When Mg2Ti4CN [P-3m1] is calculated with GGA-PBEsol, the volume of the unit cell is 118.1 Å³, the number of formula units Z is 1 and the volume per atom is 14.76 Å³.

When Na2ZnSi2O6 [C2/c] is calculated with r²SCAN, the cell volume is 578.2 Å³, the number of atoms in the cell is 44 and the volume per atom is 13.14 Å³.

When Co2NiPtCu4 [P4mm] is calculated with revTPSS, the unit cell volume is 92.18 Å³ and the number of formula units Z is 1.

We ran BLYP on YGaAl2N4 [Pm] and found that its volume of the unit cell is 105.6 Å³ and its number of formula units Z is 1.

We ran r2SCANh on Zn3NiO4 [Cmmm] (remark: not the ground state) and found that its conventional cell volume is 151.8 Å³ and its number of atoms in the cell is 16.

When TaMo2 [I4/mmm] is calculated with MACE-MPA-0 (machine-learned potential), the cell volume (6 atoms) is 98.22 Å³.

When PSb2Te4 [R-3m] is calculated with r2SCAN+rVV10, the unit cell volume (hexagonal axes, Z = 3) is 618.1 Å³ and the volume per atom is 29.43 Å³.

We ran DFT-LDA on Ba2PbSrO4 [Cmmm] and found that its unit-cell volume (16 atoms) is 293.7 Å³.

We ran r²SCAN on In3AlAs3Sb [Pmm2] and found that its cell volume V (8 atoms) is 228.7 Å³ and its volume per atom is 28.59 Å³.

When WAl [P4/nmm] is calculated with PET-OMAD-S (machine-learned potential), the unit-cell volume (Z = 2) is 60.71 Å³.

We ran rVV10 on C4H4O2 [P21] and found that its unit-cell volume (Z = 2) is 197.0 Å³.

We ran DFT-LDA on CaEuTi2O6 [I-42m] and found that its unit-cell volume (Z = 2) is 219.2 Å³ and its volume per atom is 10.96 Å³.

We ran DFT-LDA on 1T-SnSe2 [P-3m1] and found that its unit-cell volume is 73.41 Å³, its number of atoms in the cell is 3 and its volume per atom is 24.47 Å³.

When Co2NiSi6 [I4/mmm] is calculated with GGA-PBEsol, the volume of the unit cell is 226.6 Å³ and the number of atoms in the cell is 18.

When Ga2BAsSb2 [Imm2] is calculated with DFT-LDA, the unit-cell volume is 266.4 Å³ and the number of formula units Z is 2.

We ran r²SCAN on HfMoMn [Imma] and found that its cell volume is 197.9 Å³ and its number of atoms in the cell is 12.

We ran PET-MAD-S 1.6 (machine-learned potential) on SnSi2 [Imma] and found that its cell volume (Z = 4) is 295.0 Å³ and its volume per atom is 24.58 Å³.

When Pd4Si [Cmmm] is calculated with r²SCAN, the unit cell volume (10 atoms) is 151.5 Å³ and the volume per atom is 15.15 Å³.

When ordered MgS0.5Te0.5 [P3m1] is calculated with DFT-LDA, the volume of the conventional unit cell is 326.4 Å³ and the number of atoms in the cell is 12.

When Sr6CaMg2 [C2/m] is calculated with r²SCAN, the cell volume (Z = 2) is 835.7 Å³.

We ran r²SCAN on CdAuSn [F-43m] and found that its volume of the conventional unit cell (Z = 4) is 281.9 Å³.

We ran r²SCAN on half-Heusler VCoSb and found that its conventional cell volume (Z = 4) is 196.3 Å³.

When TiSn2GeO8 [Cmm2] is calculated with LDA+U, the unit cell volume (Z = 2) is 264.2 Å³.

When Zn2SeTe [P-4m2] is calculated with Stillinger-Weber (force field), the volume of the conventional unit cell is 102.6 Å³, the number of formula units Z is 1 and the volume per atom is 25.64 Å³.